With r2SCAN+rVV10, we obtain for ordered In0.5Al0.5As in R3m an Al quadrupolar coupling magnitude of 0.951 MHz and a max. NQR freq. (Al) of 0.285 MHz.
With r2SCAN, we obtain for Sr4PaNp3N8 in R-3m a μ_Pa of 0.15 Bohr magnetons and a μ_Np of 2.83 Bohr magnetons.
With r2SCAN, we obtain for Zn4RhLa5 in P4/mmm an EFG tensor eigenvalue Vzz for Rh of -1.89 ×10²¹ V/m² and an EFG asymmetry parameter η at the Rh site of 0.00.
With r2SCAN+rVV10, we obtain for ordered EuI0.5Br1.5 in P63mc an opposite-spin valence band edge below the VBM of 3.03 eV and an opposite-spin conduction band edge above the CBM of 0.57 eV.
With r2SCAN+rVV10, we obtain for hexagonal TaS2(0001)/antifluorite K2Te(111) a d_min (film–substrate) of 3.23 angstrom and an interface dipole of 2.51 eV.
Calculations on PtCaH2F8 in C2/m with r2SCAN+rVV10 yield a m*h,a of 4.7 m_e and a hole effective mass along b of 6.3 m_e.
Calculations on BaAg2Te2 in Pnma with HSE06 yield a calculated energy band gap of 1.47 eV.
Calculations on Pt3Ni2Y in P6/mmm with r2SCAN yield a bulk elastic modulus of 196 GPa.
Calculations on Ga8PtCo in Cmmm (in the CoPtSn8 lattice) with PBEsol yield a calculated energy band gap of 0.00 eV.
Calculations on Cu23Lu6 in Fm-3m with r2SCAN yield an unscreened free-carrier plasma energy ħω_p of 4.02 eV, a lowest plasmon frequency of 13.10 eV, a −ε1/ε2 at 633 nm of 0.82, a percentage of solar radiation absorbed by an opaque slab of 28 %, a visible light transmittance of a 10 nm film of 33 % and an average interband dielectric loss factor ε″ over the 800–2500 nm band of 51.
Calculations on Ti2Co2NiCuInSn in Pmm2 with PBEsol yield a bulk elastic modulus of 165 GPa.
Calculations on V3O5F3 in Cc with r2SCAN+U yield a formation energy of -2.59 eV/atom.